Calculated properties

MoRh3Zn2 in P4/mmm / r²SCAN / formation energy -0.36 eV per atom
AgNi2S4 in Fd-3m / r²SCAN / formation energy -0.32 eV per atom